DFT results

Task: estimate the EAM (force field) result for Cu3Ag5 (space group P4/mmm, #123).
Answer: unit cell volume 123.8 Å³ and number of formula units Z 1

Task: estimate the DFT-PBE result for ilmenite-type NbLiO3 (space group R-3, #148).
Answer: unit cell volume (hexagonal axes, Z = 6) 343.3 Å³

Task: estimate the DFT-r2SCAN result for CuFe2S3 (space group Imm2).
Answer: cell volume V 219.2 Å³, number of formula units Z 2 and volume per atom 18.27 Å³

Q: What does AM05 give for β1-ZnNi?
A: The cell volume is 22.96 Å³ and the number of formula units Z is 1.

Task: estimate the DFT-r2SCAN result for W2NaCs3O8 (space group P-4, #81).
Answer: unit-cell volume (14 atoms) 359.9 Å³

Task: estimate the HSEsol result for tetragonal Pt2Si.
Answer: unit cell volume (6 atoms) 90.20 Å³

Q: What does r²SCAN+rVV10 give for PdRa2HO2 (space group Immm, #71)?
A: The volume of the unit cell (12 atoms) is 218.6 Å³ and the volume per atom is 18.22 Å³.

Task: estimate the revPBE+D3 result for beta-MoMgO4 (remark: D3 may have made this false).
Answer: unit cell volume 649.4 Å³ and number of formula units Z 8